We ran MACE-MPA-0 (machine-learned potential) on K2CdSiSe4 (space group I-4) and found that its volume of the unit cell (Z = 2) is 494.1 Å³ and its volume per atom is 30.88 Å³.
We ran DFT (PBEsol) on ScGaAl2N4 (space group P-42m) and found that its cell volume V is 92.87 Å³, its number of formula units Z is 1 and its volume per atom is 11.61 Å³.
We ran vdW-DF2 on Nb6Pt3CuNi2 (space group C2/m) and found that its unit-cell volume is 401.3 Å³, its number of formula units Z is 2 and its volume per atom is 16.72 Å³.
When InS (space group P63mc) is calculated with r2SCAN meta-GGA, the conventional cell volume is 110.5 Å³ and the number of atoms in the cell is 4.
We ran rVV10 on C5H10N2Te2 (space group C2/c) and found that its unit cell volume (Z = 4) is 825.2 Å³.
When ScZn2Te3H (space group P-6m2) is calculated with DFT (PBEsol), the unit cell volume is 139.2 Å³, the number of atoms in the cell is 7 and the volume per atom is 19.88 Å³.
When Ti2Ru3Bi2 (space group R3m) is calculated with DFT (PBEsol), the volume of the conventional unit cell (hexagonal axes) is 367.2 Å³, the number of formula units Z is 3 and the volume per atom is 17.49 Å³.
When Mg6RhAg2 (space group P-3m1) is calculated with PET-MAD-S 1.6 (machine-learned potential), the volume of the conventional unit cell (Z = 1) is 163.7 Å³ and the volume per atom is 18.19 Å³.
When PtIrSi (space group F-43m) is calculated with PET-OMAD-S (machine-learned potential), the unit cell volume is 176.9 Å³ and the number of formula units Z is 4.
We ran DFT (PBEsol) on ZrTiO4 (space group I-4m2) and found that its unit cell volume (12 atoms) is 153.3 Å³.
We ran HSE06 hybrid DFT on zincblende SiGe (space group F-43m) and found that its volume of the unit cell is 171.1 Å³ and its number of atoms in the cell is 8.
When Mo2S2ICl (space group Imm2) is calculated with HSE06+D3, the unit cell volume is 478.8 Å³ and the number of atoms in the cell is 24.
When CdBiSb (space group P1) is calculated with r2SCAN+rVV10, the unit cell volume (6 atoms) is 173.3 Å³.
When Ga5N4 (space group R-3m) is calculated with rVV10, the cell volume (hexagonal axes) is 301.5 Å³ and the number of formula units Z is 3.
We ran DFT (PBE) on KO3Cl (space group Pnma) and found that its cell volume V (20 atoms) is 375.8 Å³ and its volume per atom is 18.79 Å³.
We ran PET-MAD-S 1.6 (machine-learned potential) on GeTe (space group P63/mmc) and found that its volume of the conventional unit cell (4 atoms) is 108.0 Å³.
When ZnCdTe2 (space group P-4m2) is calculated with DFT (PBEsol), the cell volume V is 247.8 Å³, the number of formula units Z is 2 and the volume per atom is 30.98 Å³.
When Fe2Pt2Al (space group I4/mmm) is calculated with r2SCAN meta-GGA, the cell volume V (10 atoms) is 136.7 Å³.
We ran HSE06+D3 on Cd3Te2S (space group Cc) and found that its unit cell volume is 723.6 Å³ and its number of formula units Z is 4.
We ran DFT (PBEsol) on Sr2Pt2Ga (space group C2/m) and found that its cell volume V (Z = 2) is 230.3 Å³.
When Hf2WPd (space group Cmmm) is calculated with SevenNet-l3i5 (machine-learned potential), the conventional cell volume is 146.3 Å³ and the number of atoms in the cell is 8.
When Sc5InN6 (space group C2/m) is calculated with DFT (PBEsol), the unit cell volume (24 atoms) is 274.2 Å³.
When Pd3Cu3In2 (space group Pmmm) is calculated with r2SCAN meta-GGA, the cell volume is 119.4 Å³, the number of formula units Z is 1 and the volume per atom is 14.92 Å³.
When HfGaAl (space group Imma) is calculated with r2SCAN meta-GGA, the unit cell volume is 200.8 Å³ and the number of atoms in the cell is 12.
We ran r2SCAN meta-GGA on LuSbO4 (space group P2/c) and found that its unit cell volume is 149.2 Å³ and its number of atoms in the cell is 12.
We ran MACE-MPA-0+D3(BJ) (machine-learned potential) on Be3Cd2Zn2Te7 (space group R3m) and found that its cell volume (hexagonal axes) is 1145 Å³ and its number of formula units Z is 3.
When KCr2ThO8 (space group C2) is calculated with r2SCAN+U, the volume of the conventional unit cell is 441.8 Å³ and the number of atoms in the cell is 24.
We ran r2SCAN meta-GGA on BeTe (space group F-43m) and found that its cell volume (8 atoms) is 181.2 Å³.
When Au3InSb (space group P2/m) is calculated with DFT (PBEsol), the unit cell volume is 215.7 Å³ and the number of formula units Z is 2.
We ran r2SCAN meta-GGA on BiAuO2 (space group Pnma) and found that its unit cell volume (Z = 4) is 286.4 Å³.
We ran PET-OMat-S (machine-learned potential) on Si5GeN8 (space group Pm) and found that its unit cell volume is 153.2 Å³, its number of formula units Z is 1 and its volume per atom is 10.95 Å³.
We ran DFT (PBEsol) on GeSiO4 (space group P63) and found that its unit cell volume is 199.4 Å³ and its number of formula units Z is 2.